Simulation summary

rhombohedral Y8C3NSe3 (R-3m, No. 166) by DFT (r2SCAN) => zz component of the Se electric-field-gradient tensor in its principal axis system -4.19 ×10²¹ V/m², Se quadrupolar asymmetry parameter η_Q 0.49
triclinic SrMo6Se4S4 (P1, No. 1) by DFT (r2SCAN) => zz component of the Sr electric-field-gradient tensor in its principal axis system -5.91 ×10²¹ V/m², Sr quadrupolar asymmetry parameter η_Q 0.22, Sr quadrupolar coupling constant C_Q (absolute value) 43.6 MHz, max. NQR freq. (Sr) 7.24 MHz
tetragonal Y3MgPd2 (P4/mmm, No. 123) by DFT (r2SCAN) => zz component of the Mg electric-field-gradient tensor in its principal axis system 0.06 ×10²¹ V/m², Mg quadrupolar asymmetry parameter η_Q 0.00, Mg quadrupolar coupling constant C_Q (absolute value) 0.304 MHz, max. NQR freq. (Mg) 0.091 MHz
RbAgHgBr5 (C2/c) by r2SCAN+rVV10 => zz component of the Rb electric-field-gradient tensor in its principal axis system -2.93 ×10²¹ V/m², Rb quadrupolar asymmetry parameter η_Q 0.89, Rb quadrupolar coupling constant C_Q (absolute value) 9.47 MHz, max. NQR freq. (Rb) 5.32 MHz
Sr3ScTi2O9 (P-3m1) by DFT (r2SCAN) => zz component of the Sc electric-field-gradient tensor in its principal axis system -0.50 ×10²¹ V/m², Sc quadrupolar asymmetry parameter η_Q 0.00, Sc quadrupolar coupling constant C_Q (absolute value) 2.64 MHz, max. NQR freq. (Sc) 0.565 MHz, zz component of the Ti electric-field-gradient tensor in its principal axis system 0.28 ×10²¹ V/m², Ti quadrupolar asymmetry parameter η_Q 0.00
monoclinic Ca2Pd9Ga3 (C2/c, No. 15) by DFT (r2SCAN) => zz component of the Ca electric-field-gradient tensor in its principal axis system -1.06 ×10²¹ V/m², Ca quadrupolar asymmetry parameter η_Q 0.49, Ca quadrupolar coupling constant C_Q (absolute value) 1.04 MHz, max. NQR freq. (Ca) 0.218 MHz
Cs3YSb2 (Ibam) by r2SCAN+rVV10 => zz component of the Y electric-field-gradient tensor in its principal axis system -4.79 ×10²¹ V/m², Y quadrupolar asymmetry parameter η_Q 0.19, zz component of the Sb electric-field-gradient tensor in its principal axis system 6.81 ×10²¹ V/m², Sb quadrupolar asymmetry parameter η_Q 0.24, Sb quadrupolar coupling constant C_Q (absolute value) 89.4 MHz, max. NQR freq. (Sb) 26.5 MHz
rhombohedral Pr3SiN3Se2 (R-3, No. 148) by DFT (r2SCAN) => zz component of the Si electric-field-gradient tensor in its principal axis system 1.28 ×10²¹ V/m², Si quadrupolar asymmetry parameter η_Q 0.77